Crystal & Space group & Method & Valence spin splitting [meV] & Valence spin splitting coefficient α [eV Å] & Conduction spin splitting [meV] & Conduction spin splitting coefficient α [eV Å] \\
\hline
(N$_2$H$_6$)(BF$_4$)$_2$ & P$\bar{1}$ & r²SCAN + SOC & 0.00 & 0.00 & 0.00 & 0.00 \\